Simulation summary

maricite MnNaPO₄ by r²SCAN+U -> conventional cell volume (Z = 4) 319.8 Å³
Pt₆Y₂B (Fm-3m) by r2SCAN -> conventional cell volume (Z = 4) 588.5 Å³
GaMg₇ (P-6m2) by SCAN -> conventional cell volume (8 atoms) 170.7 Å³
Mo₂ZrHfSi₂ (Pmn2₁) by PET-MAD-S 1.6 (machine-learned potential) -> conventional cell volume (12 atoms) 200.2 Å³
Cu₃Pt₆W₂Mo (Cmmm) by optPBE-vdW -> conventional cell volume 357.4 Å³, number of formula units Z 2
Ta₃TiS₈ (P-3m1) by r2SCAN -> conventional cell volume 245.0 Å³, number of atoms in the cell 12, volume per atom 20.42 Å³
LiGeSbTe₃ (P3m1) by r²SCAN+rVV10 -> conventional cell volume 166.7 Å³, number of formula units Z 1
GaCo₂LiO₄ (I-42m) by PBEsol -> conventional cell volume (Z = 2) 174.0 Å³
ZnTe by SevenNet-l3i5 (machine-learned potential) -> conventional cell volume (Z = 4) 236.7 Å³
GaCr₃P (Pm-3m) by SevenNet-0 (machine-learned potential) -> conventional cell volume 75.50 Å³, number of atoms in the cell 5
ReMn₃N₄ (P-43m) by r2SCAN -> conventional cell volume 96.24 Å³, number of atoms in the cell 8
W₁₂Y₁₁SiO₄₈ (P1) by HSE06 -> conventional cell volume (Z = 1) 933.8 Å³
CsKH₆HfO₆ (R3) by SCAN -> conventional cell volume (hexagonal axes) 526.2 Å³, number of formula units Z 3
MnAgSrF₆ (C2/c) by PBE+U -> conventional cell volume (36 atoms) 592.6 Å³
Ga3N2Sb (R32) by r²SCAN+rVV10 -> conventional cell volume (hexagonal axes) 816.8 Å³, number of atoms in the cell 36, volume per atom 22.69 Å³
Al₃GaBAs₅ (R3m) by HSE06 -> conventional cell volume (hexagonal axes) 632.7 Å³, number of formula units Z 3